Sr2Ni2In [C2/c] / r2SCAN meta-GGA / Fermi-level density of states 0.52 per eV per atom
Sc3RuC4 [Immm] / r2SCAN meta-GGA / Fermi-level density of states 0.32 per eV per atom
rhombohedral Sc₈C₃OSe₄ [R3̄m] / r2SCAN meta-GGA / Fermi-level density of states 0.29 per eV per atom
orthorhombic V₆Cr₅Si [Immm] / r2SCAN meta-GGA / Fermi-level density of states 0.73 per eV per atom
rhombohedral Ba₂Cu₂Zn₁₅ [R3̄m] / r2SCAN meta-GGA / Fermi-level density of states 0.39 per eV per atom
Sc4Ir2Pd [R-3m] / r2SCAN meta-GGA / Fermi-level density of states 0.51 per eV per atom
tetragonal Fe₄Pd₁₅Sb [P4/mmm] / r2SCAN meta-GGA / Fermi-level density of states 0.45 per eV per atom
monoclinic Ni₈Ge₂As [C2/m] / r2SCAN meta-GGA / Fermi-level density of states 0.58 per eV per atom
tetragonal HfVSi [I4/mmm] / r2SCAN meta-GGA / Fermi-level density of states 0.41 per eV per atom
orthorhombic LaCu₁₀Ag [Pmmm] / r2SCAN meta-GGA / Fermi-level density of states 0.30 per eV per atom
LaMg2Ge2 [I4/mmm] / r2SCAN meta-GGA / Fermi-level density of states 0.44 per eV per atom
FeNi12Ga3 [P4/mmm] / r2SCAN meta-GGA / Fermi-level density of states 0.49 per eV per atom